DFT results

GW (G0W0 from r2SCAN) run on stannite CuZn₂GaS₄ finished: spectral weight of the quasiparticle peak at the VBM = 0.72, Z factor at the conduction band edge = 0.80
HSE06 run on BaSrBiSbO6 (R3) finished: calculated smallest direct band-gap energy E_g,dir = 3.99 eV, calculated band gap with SOC = 2.82 eV
r2SCAN run on Hf-Ti-Ir-Cu compound HfTiIrCu (F-43m, No. 216) finished: Cu 3d orbital occupancy per atom = 9.7, centre of gravity of the occupied Cu 3d states with respect to the Fermi energy = -3.52 eV
HSE06+BSE run on SrSbAsO₆ (P312, No. 149), +4.5% shear, axes [1-100] and [0001] finished: E_b (lowest direct exciton) = 0.767 eV, spectral reflectance at 589 nm = 10.32 %, n at 589 nm = 1.946
HSE06 run on CeAsO₄ (cerium arsenate) (I4₁/amd, No. 141) finished: calculated E_gap = 3.57 eV
r2SCAN run on bismuth rhodium oxide (BiRhO₃) (R3c, No. 161) finished: electron effective mass in the ab plane = 0.97 m₀, electron mass parallel to the c-axis = 1.3 m₀
LDA run on BiSbAs₂ (R3m, No. 160), +1% axial strain in the [1-100] direction finished: DOS near E_F (about ±0.2 eV) = 0.189 states/eV per atom, mean magnitude of the group velocity on the Fermi surface = 4.957 10⁵ m/s, strain-induced change in total energy = 0.585 meV atom⁻¹, σ_uniaxial (tensile > 0) = 0.741 GPa
HSE06 (on a learned potential's structures, which DFT didn't relax again where its forces were small, with any size correction from that potential's own relaxations, and in HSE06's lattice) run on ilmenite-type MnGeO3 (R-3) finished: E_m (H_i, 3D, HSE06) = 0.813 eV
r2SCAN run on Ca-Zr-Zn compound CaZr₄Zn₅ (P4/mmm, No. 123) finished: incompressibility = 91 GPa
r2SCAN+rVV10 run on C₁₀H₂₀ClNO₃ (Cc, No. 9) finished: electric field gradient (EFG) V_zz at nitrogen nuclei = -0.43 ×10²¹ V/m², N-site field-gradient asymmetry parameter = 0.66, magnitude of e²qQ/h at the N site = 0.215 MHz, frequency of the uppermost N NQR line = 0.197 MHz, electric field gradient (EFG) V_zz at chlorine nuclei = -2.66 ×10²¹ V/m², Cl-site field-gradient asymmetry parameter = 0.62
r2SCAN+U run on Sr2CrTaO6 (Fm-3m), (110) surface finished: specific surface energy = 1.64 J/m²
r2SCAN run on Ca3GeN3 (R-3) finished: shear modulus μ = 56.3 GPa, Young's modulus = 137 GPa, lateral contraction ratio ν = 0.22, D_calc = 3.45 g cm⁻³, K = 81.9 GPa, universal anisotropy factor A_U = 0.10